Calculated properties

With GGA-PBEsol, we obtain for the Cu-In compound CuIn (space group P4/mmm, #123) a unit-cell volume of 33.49 Å³ and a number of atoms in the cell of 2.
Calculations on MgZnC (space group P42/mmc) with HSE06 yield a unit-cell volume (6 atoms) of 73.82 Å³.
With GGA-PBEsol, we obtain for Ti3Ir2NiPb2Si (space group Amm2) a unit-cell volume of 299.2 Å³ and a number of formula units Z of 2.
With LDA, we obtain for ZrPtS4 (space group P2/m) a unit-cell volume (6 atoms) of 112.6 Å³ and a volume per atom of 18.77 Å³.
Calculations on AgMn2F6 (silver manganese fluoride) (space group R3, #146) with r2SCAN+U yield a unit-cell volume (hexagonal axes, 54 atoms) of 731.7 Å³ and a volume per atom of 13.55 Å³.
With r²SCAN, we obtain for the Mn-Co-Ni-Ga compound MnCoNi3Ga4 (space group P4/mmm, #123) a unit-cell volume (Z = 2) of 232.4 Å³ and a volume per atom of 12.91 Å³.
With GGA-PBEsol, we obtain for ZrCo2As2 (space group I4/mmm) a unit-cell volume (Z = 2) of 142.3 Å³ and a volume per atom of 14.23 Å³.
Calculations on Ga5AlN6 (gallium aluminum nitride) (space group Cm, #8) with PET-MAD-S 1.6 (machine-learned potential) yield a unit-cell volume of 269.1 Å³ and a number of formula units Z of 2.
With BEEF-vdW, we obtain for brannerite-type magnesium metavanadate (remark: it relaxed far from the starting structure) a unit-cell volume (18 atoms) of 257.0 Å³ and a volume per atom of 14.28 Å³.
Calculations on CsCaIrH6 (cesium calcium iridium hydride) (space group F-43m, #216) with PET-OMat-S+D3(BJ) (machine-learned potential) yield a unit-cell volume of 503.2 Å³ and a number of formula units Z of 4.
With r²SCAN, we obtain for Mg3ZrN3F (space group Pm-3m) a unit-cell volume (Z = 1) of 86.96 Å³.
Calculations on BiSb (bismuth antimonide) (space group P63mc, #186) with PBE+D3(BJ) yield a unit-cell volume of 161.5 Å³, a number of atoms in the cell of 4 and a volume per atom of 40.38 Å³.